First-principles data

- strontium gallium arsenide (Sr<sub>5</sub>Ga<sub>2</sub>As) in I4/mcm: DFT-r2SCAN magnetization 0.10 T, spin polarization P at the Fermi energy 32 %
- intermetallic Ba<sub>5</sub>Zn in C2/m: DFT-r2SCAN plasma energy ħω_p 2.01 eV, root-mean-square Fermi velocity 2.94 ×10⁵ m/s, ρλ 37.4 ×10⁻¹⁶ Ω m², minimum plasma frequency 1.58 eV, ħω_p (max) 2.35 eV, resistivity × MFP along the best axis 27.9 ×10⁻¹⁶ Ω m²